{"compound": "melt-quenched amorphous O-Si (33.3 at.% Si, balance O)", "system": "Cl interstitial (Cl_i), site-averaged", "method": "HSE06", "remark": "this method failed its lab check; a learned potential made the glass; HSE06 spreads holes too much in silica", "effective on-site correlation energy U at charge 0 [eV]": 1.70}
{"compound": "melt-quenched amorphous O-La (40 at.% La, balance O)", "system": "Ag interstitial (Ag_i), site-averaged", "method": "HSE06", "remark": "this method failed its lab check; a learned potential made the glass", "effective on-site correlation energy U at charge +2 [eV]": 0.00, "effective on-site correlation energy U at charge +1 [eV]": 2.38, "effective on-site correlation energy U at charge 0 [eV]": -0.46}
{"compound": "amorphous GeO2", "system": "Ni on Ge's site, mean over sites", "method": "HSE06", "remark": "this method failed its lab check; a learned potential made the glass; only 3 of 6 sites gave a value", "effective on-site correlation energy U at charge -1 [eV]": 2.47}
{"compound": "melt-quenched amorphous SiN (atomic ratio Si:N = 42.9:57.1)", "system": "Cl interstitial (Cl_i), site-averaged", "method": "HSE06", "remark": "this method failed its lab check in oxides; a learned potential made the glass", "effective on-site correlation energy U at charge 0 [eV]": -0.01}